| Crystal | Symmetry | Method | Result |
|---|---|---|---|
| triclinic PbK9 | P-1 | DFT (r2SCAN) | density 1.35 g/cm3; energy relative to competing phases 19 meV per atom; atomization energy per atom 1.10 eV/atom; electronic density of states at the Fermi level N(E_F) 0.68 per eV per atom |
| triclinic Fr2PoO3 | P-1 | DFT (r2SCAN) | density 7.35 g/cm3; energy relative to competing phases 40 meV per atom |
| orthorhombic Pa2CaN4 | Pnma | DFT (r2SCAN) | density 8.85 g/cm3; energy relative to competing phases 2 meV per atom; atomization energy per atom 6.67 eV/atom |
| Pb2CuMoO6 | P-1 | DFT (r2SCAN) | density 6.51 g/cm3; energy relative to competing phases 58 meV per atom; atomization energy per atom 4.75 eV/atom |